DFT results

Crystal	Space group	Method	Remark	Result
monoclinic MgVF6	No. 8	HSE06	another spin order may be lower	magnetic moment 1.00 μB per formula unit
monoclinic Sr3Fe2MoO9	No. 14	r2SCAN+U	-	magnetic moment 0.00 μB/formula unit
monoclinic Ag3Cr3Se2STe3	No. 8	rSCAN	another spin order may be lower	total magnetic moment 9.00 μB/formula unit
tetragonal ScIrPd2H2	No. 139	PBEsol	-	net moment per formula unit 0.00 μB
monoclinic Li3V2O5	No. 12	r2SCAN+U	-	magnetic moment 0.00 μB/formula unit
rhombohedral K2Si2H7	No. 146	r2SCAN	-	net moment 0.00 μB/formula unit
trigonal Co2AuCu2In	No. 156	WC	another spin order may be lower	total spin moment 2.15 μB per formula unit
tetragonal LaMn2B2	No. 139	r2SCAN	-	net magnetic moment 4.46 μB/formula unit
ThPdSn	P63mc	r2SCAN	-	magnetic moment 0.00 μB per formula unit
tetragonal MnCu3Zn4	No. 123	optPBE-vdW	another spin order may be lower	magnetic moment 2.57 μB/formula unit
orthorhombic K4CuCrS4	No. 23	LDA	another spin order may be lower	magnetic moment per formula unit 3.0 μB
orthorhombic Pt5Ni7	No. 47	r2SCAN	-	total magnetic moment per formula unit 7.86 μB